DFT results

1. tetragonal HgMnS2 in P-4m2, #115: r2SCAN meta-GGA largest atom-resolved magnetic moment 4.14 μB, magnetisation μ0M 0.00 T, energy change from FM to the most stable non-FM ordering -95 meV per magnetic atom
2. orthorhombic FeSi2 (iron disilicide) in Cmcm, #63: r2SCAN meta-GGA mass per unit volume 5.00 g cm⁻³, decomposition energy (negative if stable) 105 meV atom⁻¹, cohesive energy 4.85 eV per atom, density of states at the Fermi level 0.13 per eV per atom [measured: FeSi2 (Cmce): density 4.75 g/cm³ (pycnometry)]
3. monoclinic Li3AlGeO5 in C2/c, #15: r2SCAN meta-GGA (remark: without LO-TO splitting) top zone-centre optical mode 749 1/cm
4. rhombohedral LiTaO2 in R3m, #160: r2SCAN meta-GGA volume per atom 9.6 Å³ per atom
5. tetragonal ScOI (scandium oxyiodide) in P4/nmm, #129: r2SCAN+rVV10 DOS effective mass of electrons mde 5.67 m_0, effective electron mass mn* in the direction of lowest mass 2.07 m_0, effective electron mass mn* in the direction of largest mass 2.43 m_0, CB to CB+1 separation ΔE at the CBM k-point 0.09 eV, hole DOS mass 3.62 m_0, effective hole mass mh* along the direction of smallest mass 0.40 m_0
6. cubic Mo6SiGe in Pm-3, #200: DFT-LDA longitudinal sound velocity vl (polycrystalline) 6.788 km s⁻¹, transverse acoustic velocity vT in polycrystalline form 3.722 km s⁻¹, Debye temperature (elastic) 509.3 K
7. cubic thallous iodide: r2SCAN+rVV10 ΔEf -0.71 eV per atom [measured: TlI (Cmcm): formation enthalpy -29.6 kcal/mol (single crystal, 298 K)]
8. LiZn2Cl5 in P21: r2SCAN meta-GGA ε∞ 2.84